Calculated properties

- LaCo2GeN (Cmcm): r2SCAN bulk modulus K 128 GPa